First-principles data

ZB indium monophosphide, +1.2% uniaxial strain along [110] / HSE06@PBE / calculated band gap: 1.27 eV [experimental value: unstrained InP (zincblende, F-43m): band gap 1.34 eV (300 K, direct)]
rhombohedral Po3TeO9 (R-3) / an optimally tuned hybrid (PBE-based) / tuned short-range Hartree–Fock exchange fraction: 23.4 % / second central moment of the Wannier function used in the tuning procedure: 0.90 Å²
tetragonal Ni3Cu3Al2 (P-4m2), neutral vacant copper site (VCu) (next to 4 Al, 2 Cu and 6 Ni), 32-atom cell / DFT-r2SCAN / DOS within ~0.4 eV of EF: 0.365 states/eV per atom
α-GeSe (Pnma) / r2SCAN+D4 / mass per unit volume: 5.25 g/cm^3 [experimental value: density 5.6 g/cm³ (orthorhombic, 298 K)]
rhombohedral Bi2Ni3Mn2O12 (R-3) / DFT-r2SCAN / mass per unit volume: 7.51 g/cm^3 / energy relative to competing phases: 147 meV atom⁻¹ / cohesive energy of the solid: 4.39 eV per atom
AlBN2 (R3m), neutral B vacancy, 28-atom cell / DFT-PBE / average nearest-neighbor outward relaxation at the defect site: 0.195 angstrom / largest displacement magnitude among host-lattice atoms: 0.496 angstrom
α-iodic acid (hydrogen iodate) / HSE06+D3 / calculated band gap: 4.63 eV
O4-lithium cobaltate, element: Li / DFT-r2SCAN / Vzz(Li): -0.315 10²¹ V/m² / asymmetry parameter of the electric field gradient at the lithium site: 0.00 / CQ(⁷Li): 0.304 MHz / ⁷Li NQR frequency: 0.152 MHz
rhombohedral Ge2TeSe (R3m), gap: G0W0, wavelength: 1064, thickness: 500 / r2SCAN with independent particles and G0W0's gap, at long wavelengths / long-wavelength refractive index (IPA): 4.23 / IPA birefringence Δn(0) in the static limit: 0.988
Mg2ZnCl6 (C2/m) / PBE+D3(BJ) / mh* (harmonic average over directions): 1.487 m_e / Hill-averaged shear modulus GH: 12.66 GPa / polycrystalline Young's modulus (Hill): 32.18 GPa / Poisson's ratio from the Hill-averaged bulk and shear moduli: 0.271
monoclinic Na2B2O3(OH)2 (P2/c) / an optimally tuned hybrid / calculated band gap: 8.68 eV
rhombohedral CaPb3Br8 (R-3m) / r2SCAN+rVV10 / static dielectric constant: 13.9
orthorhombic BaY2MgO5 (Immm) / DFT-r2SCAN / E_form: -3.43 eV per atom
Pb3SnO4 (Pm), sheet, 1 layer / rev-vdW-DF2 / cleavage energy: 0.32 J/m^2
hexagonal InCl3 (indium trichloride) (P63/mmc) / rev-vdW-DF2 / V/N: 30.1 A^3/atom
orthorhombic Li4CuCl5 (Cmmm) / r2SCAN+rVV10 / calculated smallest direct gap: 2.53 eV